Simulation summary

crystal, symmetry, case, expt., method, result
Ru-Zr-Sn compound Ru2ZrSn, "Fm-3m, #225", at 600 K, -, r2SCAN, cubic forces at classical thermal displacements percent of harmonic 15; four phonon percent of heat carrying phonons scattering 19; tunnelling percent of conductivity 2
TiVSi (titanium vanadium silicide), "P4/nmm, #129", -2% uniaxial strain along [100], -, WC, density of states within about 0.2 eV of the Fermi level 0.539 states/eV per atom
K3Sb(NO3)3F3, "Cmc2_1, #36", -, -, r2SCAN, "electrons per atom (filled shells, K 3p) 6.0; band centre from the valence band top (filled shells, K 3p) -11.37 eV; electrons per atom (filled shells, Sb 5s) 1.6; band centre from the valence band top (filled shells, Sb 5s) -5.66 eV; electrons per atom (filled shells, Sb 5p) 1.3; band centre from the valence band top (filled shells, Sb 5p) -3.92 eV"
C12H16Br2CuN4O2, P-1, -, -, r2SCAN+rVV10, mean Bader basin volume (N) 13.9 Å³; mean Bader basin volume (H) 6.0 Å³; mean Bader basin volume (Cu) 11.6 Å³; mean Bader basin volume (C) 9.0 Å³; mean Bader basin volume (O) 13.9 Å³; mean Bader basin volume (Br) 35.8 Å³
hexagonal lanthanum oxide, -, +2% uniaxial strain along [11-20], "unstrained La2O3 (P-3m1): electronic permittivity 4 (from refractive index squared), refractive index 2.03 (at 589 nm, only one index listed)", PBEsol, lowest optical phonon at the zone centre (negative if imaginary) 103.7 cm⁻¹; mean electronic relative permittivity 4.875; long-wavelength refractive index (mean over directions) 2.208
CaPdN (calcium palladium nitride), "P4_2/mmc, #131", -, -, r2SCAN, formation energy -0.63 eV per atom
Zn3MgS4 (zinc magnesium sulfide), "Cmmm, #65", -, -, r2SCAN, formation energy -0.91 eV per atom
NaPdUS3 (sodium palladium uranium sulfide), "Cmcm, #63", -, -, r2SCAN, theoretical least direct gap 0.63 eV; theoretical band gap with spin-orbit coupling 0.41 eV